First-principles data

Within r2SCAN meta-GGA, tetragonal La2AuZn4Ge3 (P-4m2) is found to have a formation energy relative to the convex hull of 16 meV atom⁻¹, a cohesive energy of 3.46 eV atom⁻¹, a density of states at the Fermi energy of 0.19 per eV per atom, a band-structure Sommerfeld coefficient γ_band of 4.5 mJ/(mol K²), a ρ of 8.01 g/cm^3 and a spin-orbit-corrected formation energy per atom of -0.585 eV atom⁻¹.
Ni5ZnSb (P4/mmm) was studied in r2SCAN meta-GGA, where its formation energy relative to the convex hull equals 69 meV atom⁻¹, its cohesive energy equals 3.97 eV atom⁻¹, its density of states at the Fermi energy equals 0.62 per eV per atom, its band-structure Sommerfeld coefficient γ_band equals 10.22 mJ/(mol K²), its ρ equals 8.84 g/cm^3 and its spin-orbit-corrected formation energy per atom equals -0.075 eV atom⁻¹.
tetragonal ordered Pd3In0.75Al0.25 (P4/mmm) was studied in r2SCAN meta-GGA, where its formation energy relative to the convex hull equals 36 meV atom⁻¹, its cohesive energy equals 4.25 eV atom⁻¹, its density of states at the Fermi energy equals 0.71 per eV per atom, its band-structure Sommerfeld coefficient γ_band equals 6.68 mJ/(mol K²) and its ρ equals 10.95 g/cm^3.
orthorhombic Zr5Ir2Bi2 (Cmce) was studied in r2SCAN meta-GGA, where its formation energy relative to the convex hull equals 0.0 meV atom⁻¹, its cohesive energy equals 5.95 eV atom⁻¹, its density of states at the Fermi energy equals 0.78 per eV per atom, its band-structure Sommerfeld coefficient γ_band equals 16.56 mJ/(mol K²), its ρ equals 10.08 g/cm^3 and its spin-orbit-corrected formation energy per atom equals -0.694 eV atom⁻¹.
orthorhombic BaGa2Sn (Pnma) was studied in r2SCAN meta-GGA, where its formation energy relative to the convex hull equals 67 meV atom⁻¹, its cohesive energy equals 3.26 eV atom⁻¹, its density of states at the Fermi energy equals 0.27 per eV per atom, its band-structure Sommerfeld coefficient γ_band equals 2.56 mJ/(mol K²), its ρ equals 6.01 g/cm^3 and its spin-orbit-corrected formation energy per atom equals -0.512 eV atom⁻¹.
SrLaPd2Sb2 (P-3m1) was studied in r²SCAN+rVV10, where its formation energy relative to the convex hull equals 0.0 meV atom⁻¹, its cohesive energy equals 4.59 eV atom⁻¹, its density of states at the Fermi energy equals 0.26 per eV per atom, its band-structure Sommerfeld coefficient γ_band equals 3.66 mJ/(mol K²), its ρ equals 7.24 g/cm^3 and its spin-orbit-corrected formation energy per atom equals -1.144 eV atom⁻¹.
SrIrAl2 (R-3m) was studied in r2SCAN meta-GGA, where its formation energy relative to the convex hull equals 26 meV atom⁻¹, its cohesive energy equals 4.72 eV atom⁻¹, its density of states at the Fermi energy equals 0.32 per eV per atom, its band-structure Sommerfeld coefficient γ_band equals 2.96 mJ/(mol K²), its ρ equals 6.14 g/cm^3 and its spin-orbit-corrected formation energy per atom equals -0.689 eV atom⁻¹.
orthorhombic La3IrIn (Cmmm) was studied in r2SCAN meta-GGA, where its formation energy relative to the convex hull equals 10 meV atom⁻¹, its cohesive energy equals 4.93 eV atom⁻¹, its density of states at the Fermi energy equals 0.61 per eV per atom, its band-structure Sommerfeld coefficient γ_band equals 7.15 mJ/(mol K²), its ρ equals 7.82 g/cm^3 and its spin-orbit-corrected formation energy per atom equals -0.660 eV atom⁻¹.
orthorhombic Ag2Ga3Sn (Cmcm) was studied in r2SCAN meta-GGA, where its formation energy relative to the convex hull equals 113 meV atom⁻¹, its cohesive energy equals 2.81 eV atom⁻¹, its density of states at the Fermi energy equals 0.34 per eV per atom, its band-structure Sommerfeld coefficient γ_band equals 4.86 mJ/(mol K²), its ρ equals 7.81 g/cm^3 and its spin-orbit-corrected formation energy per atom equals 0.107 eV atom⁻¹.
Within r2SCAN meta-GGA, hexagonal Hf9Re4Fe (P63/mmc) is found to have a formation energy relative to the convex hull of 0.0 meV atom⁻¹, a cohesive energy of 6.86 eV atom⁻¹, a density of states at the Fermi energy of 0.70 per eV per atom, a band-structure Sommerfeld coefficient γ_band of 23.2 mJ/(mol K²), a ρ of 15 g/cm^3 and a spin-orbit-corrected formation energy per atom of -0.292 eV atom⁻¹.
tetragonal SrMg6Ag2 (P4/mmm) was studied in r2SCAN meta-GGA, where its formation energy relative to the convex hull equals 36 meV atom⁻¹, its cohesive energy equals 2.10 eV atom⁻¹, its density of states at the Fermi energy equals 0.44 per eV per atom, its band-structure Sommerfeld coefficient γ_band equals 9.27 mJ/(mol K²) and its ρ equals 3.47 g/cm^3.
Within r2SCAN meta-GGA, LiCoGa5 (P4/mmm) is found to have a formation energy relative to the convex hull of 36 meV atom⁻¹, a cohesive energy of 3.13 eV atom⁻¹, a density of states at the Fermi energy of 0.34 per eV per atom, a band-structure Sommerfeld coefficient γ_band of 5.60 mJ/(mol K²) and a ρ of 6.51 g/cm^3.